MgCa2F6 in P-31m was studied in r2SCAN meta-GGA, where its lowest Γ-point phonon frequency excluding acoustic modes (imaginary reported as negative) equals -75.81 1/cm, its average electronic part of the relative permittivity equals 2.075, its long-wavelength index of refraction (isotropic average) equals 1.440 and its refractive index difference ne − no equals -0.040. Ga2S2Se in Cc (-3% biaxial strain in the (001) plane, other dimensions held) was studied in PET-OMat-S (machine-learned potential), where its lowest Γ-point phonon frequency excluding acoustic modes (imaginary reported as negative) equals 61.54 1/cm. In2Ga4PAs5 in P3m1 was studied in SevenNet-l3i5+D3(BJ) (machine-learned potential), where its lowest Γ-point phonon frequency excluding acoustic modes (imaginary reported as negative) equals 31.17 1/cm. Rb2TeBr4 in I4/mmm (on the lattice of Rb2SeBr4) was studied in DFT (PBEsol), where its lowest Γ-point phonon frequency excluding acoustic modes (imaginary reported as negative) equals 22.12 1/cm. Within DFT (PBEsol), Y2SiTe in I41/amd is found to have a lowest Γ-point phonon frequency excluding acoustic modes (imaginary reported as negative) of 68.84 1/cm. Mg2CdZnS4 in R3m was studied in DFT (PBEsol), where its lowest Γ-point phonon frequency excluding acoustic modes (imaginary reported as negative) equals 68.79 1/cm. Within DFT (PBEsol), full-Heusler LiPd2Si is found to have a lowest Γ-point phonon frequency excluding acoustic modes (imaginary reported as negative) of 146.1 1/cm. BeZn3Se2Te2 in Pmm2 was studied in HSE06 hybrid DFT, where its lowest Γ-point phonon frequency excluding acoustic modes (imaginary reported as negative) equals 51.02 1/cm. Within DFT (PBEsol), SrAl4O7 in C2/c (+1% uniaxial strain along [010]) is found to have a lowest Γ-point phonon frequency excluding acoustic modes (imaginary reported as negative) of 96.81 1/cm, an average electronic part of the relative permittivity of 2.841 and a long-wavelength index of refraction (isotropic average) of 1.685. Measurements on unstrained SrAl4O7 (C2/c) find a refractive index of 1.614 (at 589 nm, least principal value). Within r2SCAN meta-GGA, Ni5SiAs in P4/mmm (-1% uniaxial strain along [001]) is found to have a lowest Γ-point phonon frequency excluding acoustic modes (imaginary reported as negative) of 149.3 1/cm. Within DFT (PBEsol), Bi4Al3GaO12 in P-1 is found to have a lowest Γ-point phonon frequency excluding acoustic modes (imaginary reported as negative) of 49.13 1/cm, an average electronic part of the relative permittivity of 6.729 and a long-wavelength index of refraction (isotropic average) of 2.594. Within HSE06 hybrid DFT, SrCu2 in P6/mmm (on the lattice of SrZn2) is found to have a lowest Γ-point phonon frequency excluding acoustic modes (imaginary reported as negative) of 98.64 1/cm. Within MACE-MPA-0 (machine-learned potential), KBaSc2O6 in P4/mmm is found to have a lowest Γ-point phonon frequency excluding acoustic modes (imaginary reported as negative) of 89.26 1/cm. TaCu in P4/nmm was studied in DFT (PBEsol), where its lowest Γ-point phonon frequency excluding acoustic modes (imaginary reported as negative) equals 86.39 1/cm. LuCoSi in P4/nmm was studied in HSE06 hybrid DFT, where its lowest Γ-point phonon frequency excluding acoustic modes (imaginary reported as negative) equals 104.5 1/cm. AuBiS2 in R-3m (-0.75% biaxial strain in the (0001) plane) was studied in HSE06 hybrid DFT, where its lowest Γ-point phonon frequency excluding acoustic modes (imaginary reported as negative) equals 37.93 1/cm.